Simulation summary

r2SCAN run on tetragonal RuRh₆Pt (P4/mmm) finished: orbital-resolved DOS at E_F for Ru 4d (eV⁻¹ per Ru atom) = 1.17, orbital-resolved DOS at E_F for Rh 4d (eV⁻¹ per Rh atom) = 1.11, orbital-resolved DOS at E_F for Pt 5d (eV⁻¹ per Pt atom) = 0.90
r2SCAN run on monoclinic In₈Sn₃ (C2/m) finished: orbital-resolved DOS at E_F for In 5s (eV⁻¹ per In atom) = 0.12, orbital-resolved DOS at E_F for In 5p (eV⁻¹ per In atom) = 0.27, orbital-resolved DOS at E_F for Sn 5s (eV⁻¹ per Sn atom) = 0.079, orbital-resolved DOS at E_F for Sn 5p (eV⁻¹ per Sn atom) = 0.43